First-principles data

We ran r²SCAN on Bi2Ir2Zr5 in Cmce and found that its principal EFG component Vzz at the Bi site is 18.0 ×10²¹ V/m², its ηQ(Bi) is 0.69, its Bi NQCC (absolute value) is 183 MHz and its highest nuclear quadrupole resonance frequency of bismuth is 29.4 MHz.
When Mg(BC4N4)2·6H2O in P-1 is calculated with r2SCAN+rVV10, the principal EFG component Vzz at the Mg site is 0.27 ×10²¹ V/m², the ηQ(Mg) is 0.52, the Mg NQCC (absolute value) is 1.28 MHz and the highest nuclear quadrupole resonance frequency of magnesium is 0.365 MHz.
We ran r²SCAN on Pt6YSb in P4/mmm and found that its principal EFG component Vzz at the Y site is 0.98 ×10²¹ V/m², its ηQ(Y) is 0.00, its principal EFG component Vzz at the Sb site is 0.30 ×10²¹ V/m², its ηQ(Sb) is 0.00, its Sb NQCC (absolute value) is 3.90 MHz and its highest nuclear quadrupole resonance frequency of antimony is 1.17 MHz.
When Ac3SbN2 in Cmcm is calculated with r2SCAN+rVV10, the principal EFG component Vzz at the Sb site is 0.60 ×10²¹ V/m², the ηQ(Sb) is 0.07, the Sb NQCC (absolute value) is 7.88 MHz, the highest nuclear quadrupole resonance frequency of antimony is 2.36 MHz, the principal EFG component Vzz at the N site is -0.91 ×10²¹ V/m² and the ηQ(N) is 0.29.
We ran r2SCAN+rVV10 on InTlK2Se4 in I-4 and found that its principal EFG component Vzz at the Se site is -23.9 ×10²¹ V/m² and its ηQ(Se) is 0.90.
We ran r2SCAN+rVV10 on Bi2PdHo5 in Pnma and found that its principal EFG component Vzz at the Pd site is 8.32 ×10²¹ V/m², its ηQ(Pd) is 0.41, its Pd NQCC (absolute value) is 133 MHz, its highest nuclear quadrupole resonance frequency of palladium is 38.6 MHz, its principal EFG component Vzz at the Bi site is -13.5 ×10²¹ V/m² and its ηQ(Bi) is 0.76.
We ran r2SCAN+rVV10 on ordered ZrBr0.5Cl1.5 in P-6m2 and found that its principal EFG component Vzz at the Br site is 6.49 ×10²¹ V/m², its ηQ(Br) is 0.00, its Br NQCC (absolute value) is 48.4 MHz and its highest nuclear quadrupole resonance frequency of bromine is 24.2 MHz.
We ran r²SCAN on Au5Ag2Pt2 in P-1 and found that its principal EFG component Vzz at the Ag site is -1.19 ×10²¹ V/m² and its ηQ(Ag) is 0.68.
We ran r²SCAN on ScAuO2 in R-3m and found that its principal EFG component Vzz at the Sc site is 4.51 ×10²¹ V/m², its ηQ(Sc) is 0.00, its Sc NQCC (absolute value) is 24.0 MHz, its highest nuclear quadrupole resonance frequency of scandium is 5.14 MHz, its principal EFG component Vzz at the O site is 7.57 ×10²¹ V/m² and its ηQ(O) is 0.00.
We ran r²SCAN on LaAu10Zn2 in Fmmm and found that its principal EFG component Vzz at the La site is 1.98 ×10²¹ V/m², its La NQCC (absolute value) is 9.87 MHz, its highest nuclear quadrupole resonance frequency of lanthanum is 2.11 MHz, its principal EFG component Vzz at the Zn site is 2.76 ×10²¹ V/m² and its ηQ(Zn) is 0.34.
When V2Nb3Ge3 in P6_3/mcm is calculated with r²SCAN, the principal EFG component Vzz at the Nb site is -1.36 ×10²¹ V/m², the ηQ(Nb) is 0.44, the Nb NQCC (absolute value) is 10.6 MHz, the highest nuclear quadrupole resonance frequency of niobium is 1.73 MHz, the principal EFG component Vzz at the V site is -4.25 ×10²¹ V/m² and the ηQ(V) is 0.00.
We ran r²SCAN on Ni2RhPt6 in C2/m and found that its principal EFG component Vzz at the Ni site is -1.82 ×10²¹ V/m², its ηQ(Ni) is 0.60, its Ni NQCC (absolute value) is 7.13 MHz, its highest nuclear quadrupole resonance frequency of nickel is 3.77 MHz and its principal EFG component Vzz at the Rh site is -4.78 ×10²¹ V/m².